DFT results

Compound  Symmetry  Case  Theory  Remark  Result
cubic Cu<sub>3</sub>WO<sub>6</sub>  Pa-3  -  r²SCAN  -  W–O nearest-neighbor distance 1.80 Å; Cu–O nearest-neighbor distance 1.93 Å
Sc5Si2Sb2  Cmce  -  r2SCAN+rVV10  -  cell volume per atom 21.3 A^3/atom
tetragonal SrLa<sub>2</sub>S<sub>2</sub>F<sub>4</sub>  I4/mmm  S-on-F antisite defect, in the growth that favours it most  r2SCAN with HSE06 band edges  -  E<sub>f</sub>(q = +1, E<sub>F</sub> = E<sub>VBM</sub>) 0.85 eV; E<sub>f</sub>(q = 0, E<sub>F</sub> = E<sub>VBM</sub>) 1.81 eV; E<sub>f</sub>(q = -1, E<sub>F</sub> = E<sub>VBM</sub>) 3.07 eV
NaAg2AuCl8  P2/m  -  r2SCAN+rVV10  -  b-axis electron effective mass 4.5 m0; electron effective mass along a direction 20° from [10−1] 12 m0
orthorhombic Co<sub>4</sub>RhIr  Immm  -  r²SCAN  -  total DOS at the Fermi energy calculated with SOC 0.55 per eV per atom; cohesive energy per atom with spin-orbit coupling (SOC) 5.00 eV atom⁻¹
orthorhombic Cr<sub>10</sub>SnGe  Cmmm  1 + 1 superlattice  r²SCAN  -  density of states N(E) averaged over approximately E<sub>F</sub> ± 0.4 eV 0.618 states/eV per atom
orthorhombic tantalum pentafluoride  Pnma  -  HSE06  -  theoretical energy gap 7.93 eV
AuBi  P63/mmc  -  HSE06  -  cell volume per atom 25.5 A^3/atom
ScHf3Zr2  P-62m  -  r²SCAN  -  cell volume per atom 22.9 A^3/atom
tetragonal Fe<sub>2</sub>Co<sub>5</sub>Ni  I4/mmm  -  r²SCAN  -  cell volume per atom 11.0 A^3/atom
orthorhombic VNi<sub>5</sub>  Cmmm  -  r²SCAN  -  cell volume per atom 10.7 A^3/atom
γ-lithium orthovanadate  -  at 300 K  r²SCAN  -  phonon frequency at which cumulative κ<sub>lat</sub> reaches 50% of the total 78 cm⁻¹; phonon frequency at which cumulative κ<sub>lat</sub> reaches 90% of the total 185 cm⁻¹
cubic Ca<sub>3</sub>PbO<sub>5</sub>  P-43m  -  MACE-MPA-0 (machine-learned potential)  -  frequency of the lowest Γ-point optical mode (negative values denote imaginary frequencies) -103.2 cm⁻¹
triclinic Ni<sub>3</sub>Mo<sub>4</sub>O<sub>15</sub>  P-1  (010) surface  HSE06, as a correction to r2SCAN+U+rVV10  -  surface HSE06-calculated ionization energy (IE) 10.19 eV; E<sub>vac</sub> − E<sub>C</sub> (HSE06) 6.81 eV
tetragonal Ca<sub>4</sub>BiSbO  I4mm  holes  r2SCAN with spin–orbit coupling  The undoped crystal's own electrons and holes change the coefficient by 10 μV/K or more up to 10¹⁸ per cm³ at 900 K, and the second set's often at heavier doping and lower temperature too. Those values hang on the gap, and on giving electrons and holes the same relaxation time. r2SCAN usually makes a gap too narrow. HSE06 gives these bands a gap of 1.09 eV  thermoelectric power (TEP) at 600 K with doping of 1e+18 per cubic centimetre 491 μV K⁻¹; thermoelectric power (TEP) at 600 K with doping of 1e+19 per cubic centimetre 300 μV K⁻¹; thermoelectric power (TEP) at 600 K with doping of 1e+20 per cubic centimetre 140 μV K⁻¹; thermoelectric power (TEP) at 600 K with doping of 1e+21 per cubic centimetre 38 μV K⁻¹
hexagonal YInAl  P6<sub>3</sub>/mmc  -  r²SCAN  -  magnetic moment 0.00 μB per atom
CdF<sub>2</sub>(111) on a hexagonal GaN(0001)B substrate, lattice match 2  -  -  r2SCAN+rVV10  -  W<sub>sep</sub> 1.48 J/m2; minimum interfacial distance 2.12 Å; interface dipole potential -0.543 eV
TlLa2CuSe4  Cmcm  -  r2SCAN+rVV10  -  Cu 3d orbital occupancy per atom 9.7; centroid of the occupied Cu 3d PDOS (E<sub>VBM</sub> = 0) -1.70 eV; Se 4p orbital occupancy per atom 4.7; centroid of the occupied Se 4p PDOS (E<sub>VBM</sub> = 0) -2.43 eV
double perovskite Ba<sub>2</sub>DySbO<sub>6</sub>  -  N-for-O substitution  HSE06  4f levels left out  (+/0) donor level above the valence band 1.24 eV; (+/0) donor level below the conduction band 4.39 eV; (0/−) acceptor level above the valence band 2.17 eV; (0/−) acceptor level below the conduction band 3.47 eV
hexagonal La<sub>3</sub>RhPt<sub>2</sub>In<sub>3</sub>  P-62m  -  r²SCAN  -  total DOS at the Fermi energy calculated with SOC 0.70 per eV per atom
hexagonal KAs<sub>4</sub>O<sub>6</sub>I  P6/mmm  -  r2SCAN+rVV10 shifted to the HSE06 gap  -  n(E ⊥ c) at 589 nm 2.18; RI at 589 nm (along c) 2.00
cubic Ba<sub>2</sub>BiRuO<sub>6</sub>  Fm-3m  -  r²SCAN  -  convex hull distance ΔE<sub>hull</sub> 0.0 meV per atom; cohesive energy E<sub>c</sub> 5.01 eV atom⁻¹; ρ 7.40 g/cc; E<sub>form</sub> (SOC) -1.991 eV atom⁻¹
rhombohedral InAlSb<sub>2</sub>  R3m  -  HSE06  -  ε<sub>∞</sub> 11.4; refractive index n 3.38; birefringence Δn 0.016; sub-bandgap reflectance 0.296; electronic part of the polarisability (α<sub>el</sub>) 23.6 Å³ per formula unit
orthorhombic C<sub>5</sub>H<sub>6</sub>N<sub>2</sub>  P2<sub>1</sub>2<sub>1</sub>2<sub>1</sub>  -  r2SCAN+rVV10  -  H–N nearest-neighbor distance 1.01 Å; C–H nearest-neighbor distance 1.08 Å; C–N nearest-neighbor distance 1.34 Å
triclinic C<sub>4</sub>H<sub>6</sub>N<sub>4</sub>O<sub>4</sub>  P-1  -  r2SCAN+rVV10  -  mean Bader charge on carbon atoms 1.35 e; mean Bader charge on hydrogen atoms 0.52 e; mean Bader charge on oxygen atoms -1.07 e; mean Bader charge on nitrogen atoms -1.05 e
triclinic TlRu<sub>2</sub>(P<sub>2</sub>O<sub>7</sub>)<sub>2</sub>  P-1  -  r²SCAN  -  magnetic moment 0.00 μB per atom
orthorhombic Rh<sub>6</sub>Be<sub>5</sub>As  Cmmm  -  r²SCAN  -  maximum ρλ over the transport axes 12.5 ×10⁻¹⁶ Ω m²
P-3m1 Cs2PtC2(10-10) on Pca21 ZrO2(210)  -  -  r2SCAN+rVV10 with HSE06 band edges  -  valence band offset E<sub>v</sub>(film) − E<sub>v</sub>(substrate) 2.83 eV; conduction band offset E<sub>c</sub>(film) − E<sub>c</sub>(substrate) -1.16 eV
tetragonal TiTaNb<sub>2</sub>  P4/mmm  -  r²SCAN  -  bulk modulus 148 GPa
Cs2 F6 Rb1 Ti1  P-1, triclinic  -  r2SCAN+U  -  effective mass of holes in a direction inclined at 6° to [101] 36 m0; effective mass of holes in a direction inclined at 6° to [110] 43 m0
monoclinic Cu<sub>2</sub>SiS<sub>3</sub>  Cc  vacancy on the Cu sublattice, site 4a at 0 0.09 0  r2SCAN with HSE06 band edges  -  (0/−) acceptor level above the valence band 0.13 eV; (0/−) acceptor level below the conduction band 2.33 eV
orthorhombic Cs<sub>2</sub>KLuSb<sub>2</sub>  Ibam  121Sb Mössbauer spectrum  r2SCAN+rVV10  -  Sb isomer shift δ (vs. InSb) 1.24 mm/s; Sb quadrupole coupling constant -2.59 mm/s; EFG tensor eigenvalue V<sub>zz</sub> for Sb 5.92 ×10²¹ V/m²; Sb-site field-gradient asymmetry parameter 0.29